compound	space group	system	expt.	method	remark	result
Ga2AlPSb2	I-4m2	-	-	DFT-PBEsol	-	lowest zone-center optical phonon frequency (negative if imaginary) 53.03 1/cm; directionally averaged lattice thermal conductivity κ_L at 300 K 16.29 W/mK; lattice thermal conductivity perpendicular to the c axis at 300 K 18.74 W/mK; orientation-averaged phonon thermal conductivity at 300 K for isotopically pure material 16.61 W/mK
FeReO5	No. 15	-	-	r2SCAN+U	-	crystal density 4.85 g/cc
InGa3As4	No. 115	-	In0.25Ga0.75As (alloy, F-43m): band gap 1.18 eV (film, strained on GaAs, optical measurement)	DFT-HSE06	-	calculated minimum direct band gap 0.775 eV
Sc3PS2Br2	No. 71	-	-	r2SCAN+rVV10	-	calculated VBM–CBM gap 0.88 eV
Cs3Ca2H6	No. 139	-	-	DFT-PBE	-	magnetic moment 0.00 μB per atom
SrPb	No. 123	-	-	DFT-r2SCAN	-	electronic DOS in a window of about ±0.4 eV centered on the Fermi energy 0.415 states/eV per atom
HgZn2S3	No. 44	-	-	r2SCAN+rVV10	-	lowest optical phonon frequency ω_opt(Γ) 38 1/cm; maximum zone-center phonon frequency with LO-TO splitting 345 1/cm
ZrSeF2	P4/mmm	Sb substituting for Zr, 1 in 8	-	PBE+U	doubtful	total magnetic moment per cell 0.046 Bohr magnetons; highest spin magnetic moment among all atomic sites 0.015 Bohr magnetons
ScInAlN3	No. 156	-	-	SevenNet-0 (machine-learned potential)	-	Hill shear modulus 69.81 GPa; E_VRH 185.1 GPa; stiffness matrix element C11 280.1 GPa; stiffness matrix element C12 136.7 GPa; stiffness matrix element C13 98.87 GPa; stiffness matrix element C33 365.1 GPa
PdIr	P-3m1	4 + 4 superlattice	-	DFT-PBE	-	crystal density 16.60 g/cc; average nearest-neighbor distance 2.728 angstrom; lattice parameter along the a axis 2.763 angstrom; lattice constant c 18.08 angstrom; average distance from Ir to its 12 nearest neighbors 2.743 angstrom; average distance from Pd to its 12 nearest neighbors 2.787 angstrom
Ni4GaGe	No. 26	-	-	DFT-r2SCAN	-	K_0 191 GPa
PbMgSe2	No. 166	-	-	DFT-PBE	-	atomic volume 25.4 Å^3/atom